r²SCAN run on ScZrCo10 [Pmmm] finished: volume of the conventional unit cell (12 atoms) = 155.3 Å³, volume per atom = 12.94 Å³
HSE06 run on Lu4NO3 [Pm-3m, #221] finished: volume of the conventional unit cell (Z = 1) = 103.6 Å³
r²SCAN run on LuNi [Cmcm, #63] finished: volume of the conventional unit cell = 147.3 Å³, number of atoms in the cell = 8
PBEsol run on Ag3NbS2Se2 [Cmm2, #35] finished: volume of the conventional unit cell = 432.4 Å³, number of formula units Z = 2
PBEsol run on Na2O (sodium oxide) [P-3m1, #164] finished: volume of the conventional unit cell = 56.17 Å³, number of atoms in the cell = 3
r²SCAN run on Sc4PtNi2Ge [R-3m, #166] finished: volume of the conventional unit cell (hexagonal axes, Z = 3) = 405.3 Å³
r²SCAN run on Ti2NbC2N [I4mm, #107] finished: volume of the conventional unit cell (Z = 2) = 124.2 Å³, volume per atom = 10.35 Å³
MACE-MPA-0 (machine-learned potential) run on WCo3 [P4/mmm, #123] finished: volume of the conventional unit cell (Z = 2) = 96.66 Å³
vdW-DF-cx run on Mn6O [P-31m, #162] finished: volume of the conventional unit cell (7 atoms) = 69.43 Å³, volume per atom = 9.919 Å³
BEEF-vdW run on ZnN [F-43m, #216] finished: volume of the conventional unit cell = 99.08 Å³, number of atoms in the cell = 8
PBEsol run on Nb2V2C3 [C2/m, #12] finished: volume of the conventional unit cell = 156.5 Å³, number of atoms in the cell = 14
r2SCAN+rVV10 run on RbCoO2 [I-42d, #122] finished: volume of the conventional unit cell = 248.8 Å³, number of atoms in the cell = 16
r²SCAN run on La2NiPdI [Cm, #8] finished: volume of the conventional unit cell (10 atoms) = 281.6 Å³, volume per atom = 28.16 Å³
r2SCAN+rVV10 run on ScB [P63/mmc] finished: volume of the conventional unit cell (Z = 4) = 109.8 Å³, volume per atom = 13.72 Å³
r²SCAN run on HfCo2 [P63/mmc, #194] finished: volume of the conventional unit cell (12 atoms) = 163.6 Å³
r²SCAN run on Ga5AlP2Sb4 [P3m1, #156] finished: volume of the conventional unit cell = 312.0 Å³, number of formula units Z = 1, volume per atom = 26.00 Å³